With r2SCAN, we obtain for the Rb-In compound RbIn in R-3m, #166 a r2SCAN square-wire resistivity ρ (w = 8 nm, T = 300 K, any SOC correction included) of 92.7 uOhm cm, a Drude relaxation time at 300 K (r2SCAN, with any spin-orbit correction) of 10.9 fs, a Ziman resistivity ρ_e-ph at T = 77 K (r²SCAN plus SOC correction, if any) of 17.67 uOhm cm, a r²SCAN intraband plasma frequency with spin-orbit coupling correction, if any of 2.43 eV, a temperature coefficient of the phonon-limited resistivity at 300 K (r2SCAN, with any spin-orbit correction) of 0.339 % per K and a resistivity anisotropy ρ_max/ρ_min of 1.81. Calculations on the K-Ag-In compound KAg3In2 in Cmcm, #63 with r2SCAN yield a r2SCAN square-wire resistivity ρ (w = 8 nm, T = 300 K, any SOC correction included) of 33.1 uOhm cm, a Drude relaxation time at 300 K (r2SCAN, with any spin-orbit correction) of 12.2 fs, a Ziman resistivity ρ_e-ph at T = 77 K (r²SCAN plus SOC correction, if any) of 8.29 uOhm cm, a r²SCAN intraband plasma frequency with spin-orbit coupling correction, if any of 3.30 eV, a temperature coefficient of the phonon-limited resistivity at 300 K (r2SCAN, with any spin-orbit correction) of 0.340 % per K and a resistivity anisotropy ρ_max/ρ_min of 9.09. With r2SCAN, we obtain for Y3C2 in P-3m1 a r2SCAN square-wire resistivity ρ (w = 8 nm, T = 300 K, any SOC correction included) of 53.4 uOhm cm, a Drude relaxation time at 300 K (r2SCAN, with any spin-orbit correction) of 28.4 fs, a Ziman resistivity ρ_e-ph at T = 77 K (r²SCAN plus SOC correction, if any) of 4.67 uOhm cm, a r²SCAN intraband plasma frequency with spin-orbit coupling correction, if any of 2.03 eV, a temperature coefficient of the phonon-limited resistivity at 300 K (r2SCAN, with any spin-orbit correction) of 0.408 % per K and a resistivity anisotropy ρ_max/ρ_min (r2SCAN, with any spin-orbit correction) of 10.15.